First-principles data

* BaCu (P63/mmc, no. 194): optB88-vdW electronic DOS in a window of about ±0.4 eV centered on the Fermi energy 0.662 states/eV per atom
* Ba3Lu4O9 (R3, no. 146): r2SCAN (remark: signs depend on the cell's orientation) electronic EO coefficient r11^el 0.49 pm/V, electronic EO coefficient r33^el 0.00 pm/V, electronic EO coefficient r13^el 0.02 pm/V, electronic EO coefficient r51^el 0.01 pm/V, electronic EO coefficient r41^el 0.00 pm/V, electronic EO coefficient r22^el 0.00 pm/V
* YMoC2 (100) surface (Pnma, no. 62): PBEsol work function Φ 4.1 eV
* cubic TiS2 (Fd-3m): PET-OMat-S (machine-learned potential) formation energy -1.3 eV per atom [observed: TiS2 (A (low-temperature solid), P-3m1): formation enthalpy -407.1 kJ/mol (298 K)]
* CuZrNS (R-3m): HSE06 calculated band-gap energy 1.4 eV
* Zr2Te (Pnma), Zr 3d core level, reference: zirconium, in space group 194: r2SCAN E_B referred to the Fermi level 179.11 eV, XPS binding energy shift 0.31 eV, initial-state shift 0.38 eV, final-state contribution to the CLS -0.07 eV
* PdSnSe4 (C2/m, no. 12), holes: HSE06+SOC thermopower at 900 K for a doping level of 1e+18 cm⁻³ 35 μV K⁻¹, thermopower at 900 K for a doping level of 1e+19 cm⁻³ 108 μV K⁻¹, thermopower at 900 K for a doping level of 1e+20 cm⁻³ 134 μV K⁻¹
* amorphous aluminum silicon lanthanum oxide (Al0.37Si0.34La0.29O1.67): r²SCAN+rVV10 (remark: a learned potential made the glass; this method failed its lab check; its conductivities tend to be low) 100 K thermal conductivity by the Allen-Feldman (AF) method 0.384 W/mK, 150 K thermal conductivity by the Allen-Feldman (AF) method 0.533 W/mK, 200 K thermal conductivity by the Allen-Feldman (AF) method 0.640 W/mK, 250 K thermal conductivity by the Allen-Feldman (AF) method 0.716 W/mK, 400 K thermal conductivity by the Allen-Feldman (AF) method 0.845 W/mK, 500 K thermal conductivity by the Allen-Feldman (AF) method 0.888 W/mK